C36H22Br3N10 (P-1) / MACE-MPA-0+D3(BJ) (machine-learned potential) / lowest zone-centre optic mode frequency (negative when imaginary): 32.34 1/cm
C$_{14}$H$_8$Cu$_2$N$_6$O (C2/c), missing O atom, chemical potentials set by the host's decomposition products / r2SCAN+rVV10 with HSE06 band edges (remark: further charges may be stable) / E$_f$(q = -1, E$_F$ = E$_{VBM}$): 3.46 eV
Rh2TiGa (I4/mmm) / r²SCAN / N_4d(E$_F$) of Rh in states/(eV·Rh atom): 0.22 / N_3d(E$_F$) of Ti in states/(eV·Ti atom): 0.40 / N_4s(E$_F$) of Ga in states/(eV·Ga atom): 0.014 / N_4p(E$_F$) of Ga in states/(eV·Ga atom): 0.16
Nd$_2$GeO$_5$ (P2$_1$/c) / r2SCAN shifted to the HSE06 gap / static index of refraction (electronic only): 1.89 / high-frequency relative permittivity: 3.59 / n(589 nm): 1.92 / optical anisotropy Δn in the long-wavelength limit: 0.029 / double refraction for 589 nm light: 0.031 / ν$_d$: 46 [experiment: Nd2GeO5 (phase not stated): refractive index 1.948]
Pd-Ni-In compound Pd$_6$NiIn$_5$ (Immm), (001)-oriented surface, 6.5 Å thick film / BEEF-vdW / E$_{vac}$ − E$_F$: 4.45 eV
NaSbP2S6 (P21/c) / r²SCAN / elastic modulus c$_{46}$: -2.7 GPa
RuRh, (10-11) film, about 9 Å thick ({20-21} on the underlying hexagonal axes), with Pt for the outermost Rh / r²SCAN / E$_{vac}$ − E$_F$: 5.03 eV
LiSi$_2$N$_3$ (Cmc2$_1$), electrons / HSE06+SOC / maximum PF/τ at room temperature: 31 ×10¹⁰ W/(m K² s) / maximum PF/τ at 600 K: 73 ×10¹⁰ W/(m K² s) / maximum PF/τ at 900 K: 110 ×10¹⁰ W/(m K² s)
ScMg2Ge (P4/mmm) / r²SCAN / EFG tensor eigenvalue V$_{zz}$ for Sc: 0.11 ×10²¹ V/m² / asymmetry parameter of the electric field gradient at Sc: 0.00 / magnitude of the Sc quadrupole coupling constant: 0.577 MHz / maximum scandium nuclear quadrupole resonance (NQR) frequency: 0.124 MHz / EFG tensor eigenvalue V$_{zz}$ for Mg: -1.39 ×10²¹ V/m² / asymmetry parameter of the electric field gradient at Mg: 0.51
WAlO$_4$ (tungsten aluminum oxide) (P2$_1$/c), (010)-oriented surface, 9.0 Å thick film / HISS (remark: doubtful: it includes the strain energy of another functional's geometry) / E$_{surf}$: 1.02 J/m²
Li$_3$Mg$_2$F$_7$ (lithium magnesium fluoride) (Cmc2$_1$) / r²SCAN / convex hull distance ΔE$_{hull}$: 35 meV per atom / cohesion energy: 4.66 eV/atom / theoretical density: 2.87 g/cm^3
Ca-Mg-Ag compound CaMg$_4$Ag (Pmma), (100)-oriented surface, outermost layer half a layer of Mg, subsurface Mg and Mg and, on the other side, outermost layer half a layer of Mg, subsurface CaMgAg / r²SCAN / average surface energy: 0.84 J/m² / average of the principal surface stresses (mean of both faces, tension positive): 0.3 N/m